{"compound": "Li7Nb8O24", "space_group": "P1, triclinic", "system": "(001)-oriented surface, O termination above O, O and 2 Nb, from the bulk band edges", "method": "HSE", "surface EA [eV]": 5.86}
{"compound": "AlH2P3O10·2H2O", "space_group": "P2/c, monoclinic", "system": "(100)-oriented surface, H termination above half a plane of O, H, H, half a plane of O and P, from the bulk band edges", "method": "r²SCAN+rVV10", "surface EA [eV]": 0.53}
{"compound": "SnP2N4", "space_group": "Cmm2, orthorhombic", "system": "(110)-oriented surface, half a plane of Sn2N4 termination above 2 P, from the bulk band edges", "method": "r²SCAN", "surface EA [eV]": 2.56}
{"compound": "BaLa2PdO5", "space_group": "P4/mbm, tetragonal", "system": "(110)-oriented surface, half a plane of Ba2O2 termination above La, from the bulk band edges", "method": "r²SCAN", "surface EA [eV]": 0.66}
{"compound": "InCrS3", "system": "two-dimensional crystal", "method": "LDA+U", "EA [eV]": 5.59}
{"compound": "MgHgZnTe3", "space_group": "Cm, monoclinic", "system": "(010)-oriented surface, 6.7 Å film", "method": "BEEF-vdW", "surface EA [eV]": 3.91}
{"compound": "CaGeN2", "space_group": "I-42d", "system": "(101) surface, ending in half a plane of N over Ca, from the bulk band edges", "method": "HSE", "surface EA [eV]": -0.08}
{"compound": "Hf2TiSnS8", "space_group": "C2/m, monoclinic", "system": "two-dimensional crystal, 2 layers", "method": "HSE06+D3(BJ)", "surface EA [eV]": 5.57}
{"compound": "TlTaF6", "space_group": "Fm-3m, cubic", "system": "(110)-oriented surface, 10.0 Å film", "method": "r²SCAN", "surface EA [eV]": 3.57}
{"compound": "LiSnBr3", "space_group": "P21/m, monoclinic", "system": "(010)-oriented surface, 6.5 Å film", "method": "HISS", "surface EA [eV]": 3.46}
{"compound": "Y2BiGaS6", "space_group": "P21/m, monoclinic", "system": "(100)-oriented surface, Bi termination above half a plane of S and S, from the bulk band edges", "method": "HSE", "surface EA [eV]": 1.76}
{"compound": "ordered AgIn0.5Al0.5Te2", "space_group": "I-4, tetragonal", "system": "(101)-oriented surface, Te termination above Al, Te and In, from the bulk band edges", "method": "r²SCAN+rVV10", "surface EA [eV]": 4.30}